First-principles data

We ran r2SCAN+U and HSE06 on V$_{2}$O$_{3}$F (Cmcm) and found that its highest longitudinal-optic (LO) polar mode frequency is 917 cm^-1.
When InWO$_{4}$ (Cmmm) (at 600 kelvin) is calculated with r2SCAN+U, the a-axis κ$_{ph}$ within one 100 nm crystallite is 7.5 W/m-K, the intragrain lattice thermal conductivity along b for a grain size of 100 nm is 5.6 W/m-K and the κ$_{L}$ along c in a single 100 nm grain is 13 W/m-K.
We ran HSE06 + SOC on electrons in RbAuCl4 (C2/c) (remark: The electrons are so heavy that they may hop rather than move in bands, which the calculation assumes) and found that its thermoelectric power (TEP) at 600 K with doping of 1e+18 per cubic centimetre is -798 uV/K, its thermoelectric power (TEP) at 600 K with doping of 1e+19 per cubic centimetre is -599 uV/K, its thermoelectric power (TEP) at 600 K with doping of 1e+20 per cubic centimetre is -400 uV/K and its thermoelectric power (TEP) at 600 K with doping of 1e+21 per cubic centimetre is -197 uV/K.
We ran HSE06 on K2S2O5 (P21/m) and found that its lowest zone-centre optic mode frequency (negative when imaginary) is 44.56 cm^-1.
When SrLaPd$_{10}$ (Pmmm) is calculated with r2SCAN, the main component V$_{zz}$ of the EFG tensor at Sr is 5.19 ×10²¹ V/m², the (V$_{xx}$ − V$_{yy}$)/V$_{zz}$ at the Sr site is 0.07, the size of the Sr NMR quadrupolar coupling C$_{Q}$ is 38.3 MHz, the maximum strontium nuclear quadrupole resonance (NQR) frequency is 6.37 MHz, the main component V$_{zz}$ of the EFG tensor at La is 9.92 ×10²¹ V/m² and the (V$_{xx}$ − V$_{yy}$)/V$_{zz}$ at the La site is 0.03.
We ran r2SCAN+rVV10 on BiInSe3 (Pnma) and found that its 4p orbital population per Se atom (occupied states) is 4.5 and its normalized first moment of the occupied Se 4p projected density of states about the VBM is -1.98 eV.
When VRh4CuGa2 (P4/mmm) is calculated with r2SCAN + SOC, the μ$_{orb}$ of V (spins ∥ c) is 0.006 μB and the orbital contribution to the V magnetic moment with spins oriented along the a axis is -0.003 μB.
We ran HSE06 + SOC on holes in La2ZnTiO6 (P21/c) and found that its peak τ-scaled power factor σS²/τ at 300 K is 15 ×10¹⁰ W/(m K² s), its peak τ-scaled power factor σS²/τ at 600 K is 37 ×10¹⁰ W/(m K² s) and its peak τ-scaled power factor σS²/τ at 900 K is 47 ×10¹⁰ W/(m K² s).
We ran r2SCAN+rVV10 on IrSF (P3m1) and found that its distance between the nearest iridium and sulfur atoms is 2.24 Å and its distance between the nearest iridium and fluorine atoms is 2.27 Å.
When Zr5GeBi2 (Pbam) is calculated with r2SCAN, the ω$_{p}$ is 1.88 eV, the root-mean-square Fermi velocity is 2.26 ×10⁵ m/s, the electrical resistivity times electron MFP is 34.4 ×10⁻¹⁶ Ω m², the minimum unscreened plasma frequency is 1.75 eV, the maximum plasma frequency is 1.95 eV and the ρλ along the most favorable axis is 32.5 ×10⁻¹⁶ Ω m².
When NiCr$_{2}$Te$_{4}$ (Fd$\bar{3}$m) is calculated with r2SCAN, the D(E$_{F}$) is 0.60 per eV per atom.
We ran r2SCAN+rVV10 on amorphous Si$_{0.091}$B$_{0.909}$:H (34 at.% H, 1.976 g/cc) (remark: a learned potential made the glass; this method failed its lab check; its conductivities tend to be low) and found that its Allen–Feldman (AF) thermal conductivity at T = 300 K is 0.769 W/m-K and its D$_{th}$ at 300 K is 0.330 mm²/s.